DFT results

| Formula | Symmetry | System | Functional | Remark | Result |
|---|---|---|---|---|---|
| BaMgSbH | P3m1, No. 156 | - | PET-OMat-S (machine-learned potential) | - | K0 32 GPa |
| MgInSc2Ni | Cmcm | - | TM | - | average volume per atom 19 Å3/atom |
| ordered Mg0.25Cd0.25Zn0.5S | I-42m, No. 121 | substitutional P on the S site | the study of a defect (r2SCAN, against HSE06's band edges) | - | mid-gap defect formation energy in the most favourable chemical-potential limit 1.28 eV |
| NaSr3UO6 | R-3c, No. 167 | - | r2SCAN+U | - | average Bader volume of Na 8.5 Å³; average Bader volume of Sr 17.6 Å³; average Bader volume of U 14.6 Å³; average Bader volume of O 16.6 Å³ |
| InGaSb2(100) [zincblende (110)]/TiNb3O6(10-11) interface | - | - | r2SCAN+rVV10 with HSE06 band edges | - | valence band offset of InGaSb2 with respect to TiNb3O6 0.54 eV; conduction band offset of InGaSb2 with respect to TiNb3O6 -0.69 eV |
| alpha-moly disilicide | I4/mmm, No. 139 | dilute Al solute | DFT-r2SCAN | it replaces Si | enthalpy of solution at saturation -0.10 eV; misfit volume ΔV 2.2 Å³ per solute atom |
| D024 TiNi3 | - | temp. 600 K | DFT-r2SCAN | - | cubic anharmonic force as a percentage of the harmonic force at classical thermal displacements 20; percentage of the inverse lifetime of heat-carrying phonons due to four-phonon collisions 16; coherence contribution to lattice thermal conductivity in percent 9 |
| Li2NiRhO4 | P2/m, No. 10 | - | r2SCAN+U | - | saturation magnetization 0.16 T; spin polarization ratio at the Fermi level 100 % |
| ordered LaIn0.5Ga0.5O3 | R-3, No. 148 | - | DFT-PBEsol | - | average volume per atom 13 Å3/atom |
| ScSiTe3 | P-31m, No. 162 | holes | r2SCAN + spin-orbit coupling | The undoped crystal's own electrons and holes change the coefficient by 10 μV/K or more up to 10¹⁸ per cm³ at 600 K and up to 10¹⁹ at 900 K, and the second set's often at heavier doping and lower temperature too. Those values hang on the gap, and on giving electrons and holes the same relaxation time. r2SCAN usually makes a gap too narrow. HSE06 gives these bands a gap of 0.97 eV | Seebeck coefficient S at T = 300 K and doping concentration 1e+18 cm⁻³ 427 uV/K; Seebeck coefficient S at T = 300 K and doping concentration 1e+19 cm⁻³ 241 uV/K; Seebeck coefficient S at T = 300 K and doping concentration 1e+20 cm⁻³ 108 uV/K; Seebeck coefficient S at T = 300 K and doping concentration 1e+21 cm⁻³ 30 uV/K |
| spinel magnesium thioindate | - | substitutional Li on the Mg site | r2SCAN with HSE06 band edges | further charges may be stable | trap level Et − Ev (3+/−) 0.68 eV; trap depth Ec − Et (3+/−) 2.07 eV |
| glassy aluminum lanthanum hafnium oxide (La/(Al+La+Hf) = 0.32, Hf/(Al+La+Hf) = 0.3) | - | - | r2SCAN+rVV10 | a learned potential made the glass | specific heat capacity in the harmonic approximation at 500 K 0.435 J/g·K; specific heat capacity in the harmonic approximation at 600 K 0.450 J/g·K |
| TiW2NbC2 | Pm | on the lattice of TiTa2NbC2 | DFT-HSE06 | - | N(E) within ~0.2 eV of EF 0.299 states/eV per atom |
| WRh2Pt2 | C2/m | - | DFT-r2SCAN | - | average volume per atom 15 Å3/atom |
| Ba2Eu2BiSbO | I4mm, No. 107 | - | r2SCAN+rVV10 | - | per-atom electron population of the occupied Ba(5p) states 5.9; Ba 5p-band center vs. EF (occupied states) -14.39 eV; per-atom electron population of the occupied Eu(5d) states 1.3; Eu 5d-band center vs. EF (occupied states) -3.30 eV; per-atom electron population of the occupied Eu(4f) states 6.9; Eu 4f-band center vs. EF (occupied states) -0.32 eV |
| Sc2CrInC | P4/mmm, No. 123 | - | DFT-r2SCAN | - | average partial charge on scandium by Bader partitioning 1.56 e; average partial charge on chromium by Bader partitioning 0.56 e; average partial charge on indium by Bader partitioning -1.54 e; average partial charge on carbon by Bader partitioning -2.15 e |